Computed values

crystal, symmetry, case, method, remark, result
BPSe4, I-4, holes, r2SCAN with spin–orbit coupling, -, Seebeck coefficient S at T = 300 K and doping concentration 1e+18 cm⁻³ 409 μV K⁻¹; Seebeck coefficient S at T = 300 K and doping concentration 1e+19 cm⁻³ 218 μV K⁻¹; Seebeck coefficient S at T = 300 K and doping concentration 1e+20 cm⁻³ 80 μV K⁻¹; Seebeck coefficient S at T = 300 K and doping concentration 1e+21 cm⁻³ 66 μV K⁻¹
H5As3O10 (triarsenic acid), P-1, electrons, HSE06 with spin–orbit coupling, -, Seebeck coefficient S at T = 300 K and doping concentration 1e+18 cm⁻³ -412 μV K⁻¹; Seebeck coefficient S at T = 300 K and doping concentration 1e+19 cm⁻³ -220 μV K⁻¹; Seebeck coefficient S at T = 300 K and doping concentration 1e+20 cm⁻³ -73 μV K⁻¹
PtCr2O8, C2/m, electrons, HSE06 with spin–orbit coupling, -, Seebeck coefficient S at T = 300 K and doping concentration 1e+18 cm⁻³ -602 μV K⁻¹; Seebeck coefficient S at T = 300 K and doping concentration 1e+19 cm⁻³ -405 μV K⁻¹; Seebeck coefficient S at T = 300 K and doping concentration 1e+20 cm⁻³ -217 μV K⁻¹; Seebeck coefficient S at T = 300 K and doping concentration 1e+21 cm⁻³ -79 μV K⁻¹
Ga2SiTe, I-42d, holes, HSE06 with spin–orbit coupling, -, Seebeck coefficient S at T = 300 K and doping concentration 1e+18 cm⁻³ 377 μV K⁻¹; Seebeck coefficient S at T = 300 K and doping concentration 1e+19 cm⁻³ 211 μV K⁻¹; Seebeck coefficient S at T = 300 K and doping concentration 1e+20 cm⁻³ 92 μV K⁻¹; Seebeck coefficient S at T = 300 K and doping concentration 1e+21 cm⁻³ 34 μV K⁻¹
CaMgTe2, R-3m, electrons, r2SCAN with spin–orbit coupling, -, Seebeck coefficient S at T = 300 K and doping concentration 1e+18 cm⁻³ -506 μV K⁻¹; Seebeck coefficient S at T = 300 K and doping concentration 1e+19 cm⁻³ -310 μV K⁻¹; Seebeck coefficient S at T = 300 K and doping concentration 1e+20 cm⁻³ -137 μV K⁻¹; Seebeck coefficient S at T = 300 K and doping concentration 1e+21 cm⁻³ -51 μV K⁻¹
Bi2Sn2Te5, P-3m1, electrons, r2SCAN with spin–orbit coupling, "The undoped crystal's own electrons and holes change the coefficient by 10 μV/K or more up to 10¹⁹ per cm³ at 300 K, up to 10²⁰ at 600 K and up to 10²⁰ at 900 K, and the second set's often at heavier doping and lower temperature too. Those values, of which some even have their sign reversed, hang on the overlap, and on giving electrons and holes the same relaxation time. r2SCAN can close a real gap. HSE06 gives these bands no gap", Seebeck coefficient S at T = 300 K and doping concentration 1e+18 cm⁻³ 127 μV K⁻¹; Seebeck coefficient S at T = 300 K and doping concentration 1e+19 cm⁻³ 80 μV K⁻¹; Seebeck coefficient S at T = 300 K and doping concentration 1e+20 cm⁻³ -47 μV K⁻¹
Ca6GaN5, P63/mcm, electrons, HSE06 with spin–orbit coupling, -, Seebeck coefficient S at T = 300 K and doping concentration 1e+18 cm⁻³ -369 μV K⁻¹; Seebeck coefficient S at T = 300 K and doping concentration 1e+19 cm⁻³ -182 μV K⁻¹; Seebeck coefficient S at T = 300 K and doping concentration 1e+20 cm⁻³ -55 μV K⁻¹
Sr(BrO3)2·H2O, C2/c, electrons, r2SCAN with spin–orbit coupling, -, Seebeck coefficient S at T = 300 K and doping concentration 1e+18 cm⁻³ -638 μV K⁻¹; Seebeck coefficient S at T = 300 K and doping concentration 1e+19 cm⁻³ -440 μV K⁻¹; Seebeck coefficient S at T = 300 K and doping concentration 1e+20 cm⁻³ -245 μV K⁻¹; Seebeck coefficient S at T = 300 K and doping concentration 1e+21 cm⁻³ -74 μV K⁻¹
ordered Mg0.2Cd0.8Te, I-4m2, electrons, HSE06 with spin–orbit coupling, -, Seebeck coefficient S at T = 300 K and doping concentration 1e+18 cm⁻³ -226 μV K⁻¹; Seebeck coefficient S at T = 300 K and doping concentration 1e+19 cm⁻³ -78 μV K⁻¹; Seebeck coefficient S at T = 300 K and doping concentration 1e+20 cm⁻³ -21 μV K⁻¹
CdIn2GeAs4, I-42m, holes, HSE06 with spin–orbit coupling, -, Seebeck coefficient S at T = 300 K and doping concentration 1e+18 cm⁻³ 388 μV K⁻¹; Seebeck coefficient S at T = 300 K and doping concentration 1e+19 cm⁻³ 217 μV K⁻¹; Seebeck coefficient S at T = 300 K and doping concentration 1e+20 cm⁻³ 96 μV K⁻¹; Seebeck coefficient S at T = 300 K and doping concentration 1e+21 cm⁻³ 38 μV K⁻¹
Zn2Ga2O5, R3m, holes, HSE06 with spin–orbit coupling, -, Seebeck coefficient S at T = 300 K and doping concentration 1e+18 cm⁻³ 719 μV K⁻¹; Seebeck coefficient S at T = 300 K and doping concentration 1e+19 cm⁻³ 521 μV K⁻¹; Seebeck coefficient S at T = 300 K and doping concentration 1e+20 cm⁻³ 324 μV K⁻¹; Seebeck coefficient S at T = 300 K and doping concentration 1e+21 cm⁻³ 131 μV K⁻¹
In2SiF6, Fmmm, holes, HSE06 with spin–orbit coupling, -, Seebeck coefficient S at T = 300 K and doping concentration 1e+18 cm⁻³ 526 μV K⁻¹; Seebeck coefficient S at T = 300 K and doping concentration 1e+19 cm⁻³ 328 μV K⁻¹; Seebeck coefficient S at T = 300 K and doping concentration 1e+20 cm⁻³ 142 μV K⁻¹; Seebeck coefficient S at T = 300 K and doping concentration 1e+21 cm⁻³ 33 μV K⁻¹
argyrodite Li6O(PO4)Cl, -, holes, HSE06 with spin–orbit coupling, "The holes are so heavy that they may hop rather than move in bands, which the calculation assumes", Seebeck coefficient S at T = 300 K and doping concentration 1e+18 cm⁻³ 844 μV K⁻¹; Seebeck coefficient S at T = 300 K and doping concentration 1e+19 cm⁻³ 646 μV K⁻¹; Seebeck coefficient S at T = 300 K and doping concentration 1e+20 cm⁻³ 448 μV K⁻¹; Seebeck coefficient S at T = 300 K and doping concentration 1e+21 cm⁻³ 252 μV K⁻¹
Bi3AsTe6, R3m, holes, r2SCAN with spin–orbit coupling, "The undoped crystal's own electrons and holes change the coefficient by 10 μV/K or more up to 10¹⁹ per cm³ at 300 K, up to 10²⁰ at 600 K and up to 10²⁰ at 900 K, and the second set's often at heavier doping and lower temperature too. Those values, of which some even have their sign reversed, hang on the gap, and on giving electrons and holes the same relaxation time. r2SCAN usually makes a gap too narrow. HSE06 gives these bands a gap of 0.07 eV", Seebeck coefficient S at T = 300 K and doping concentration 1e+18 cm⁻³ 96 μV K⁻¹; Seebeck coefficient S at T = 300 K and doping concentration 1e+19 cm⁻³ 211 μV K⁻¹; Seebeck coefficient S at T = 300 K and doping concentration 1e+20 cm⁻³ 95 μV K⁻¹
LaMg3Bi3, R-3, holes, HSE06 with spin–orbit coupling, -, Seebeck coefficient S at T = 300 K and doping concentration 1e+18 cm⁻³ 401 μV K⁻¹; Seebeck coefficient S at T = 300 K and doping concentration 1e+19 cm⁻³ 209 μV K⁻¹; Seebeck coefficient S at T = 300 K and doping concentration 1e+20 cm⁻³ 61 μV K⁻¹
zinc-blende GaAs, F-43m, electrons, r2SCAN with spin–orbit coupling, -, Seebeck coefficient S at T = 300 K and doping concentration 1e+18 cm⁻³ -138 μV K⁻¹; Seebeck coefficient S at T = 300 K and doping concentration 1e+19 cm⁻³ -44 μV K⁻¹; Seebeck coefficient S at T = 300 K and doping concentration 1e+20 cm⁻³ -76 μV K⁻¹